Simulation summary

Calculations on CuPtWO6 (Pc) (at 300 K) with r2SCAN yield a phonon frequency below which 50% of the heat is carried for a grain size of 100 nm of 84 cm^-1 and a phonon frequency below which 90% of the heat is carried for a grain size of 100 nm of 194 cm^-1.

Calculations on C15 ZrCo2 (Fd-3m, #227) (-1.6% uniaxial strain along [001]) with MS2 yield an electronic DOS in a window of about ±0.2 eV centered on the Fermi energy of 1.238 states/eV per atom, an energy relative to the unstrained structure of 2.338 meV per atom and a uniaxial normal stress (compression negative) of -3.484 GPa.

Calculations on Ni2MnGeO6 (R3, #146) with r2SCAN+U shifted to the HSE06 gap yield a computed absorption onset relative to the band gap of 0.83 eV, an absorption threshold for vertical transitions at α = 10 μm⁻¹ of 2.98 eV, a direct contribution to the absorption coefficient at 589 nm of 0.00 per μm and a theoretical maximum power conversion efficiency of a 0.5 μm thick solar cell from direct absorption of 4.6 %.

Calculations on largely disordered LaMg deposited on a-Al2O3, interfacial oxygen 4.5 nm⁻² with r2SCAN with HSE06 band edges (remark: a learned potential made the glass; doubtful) yield a barrier height Φ_Bp of 5.424 eV.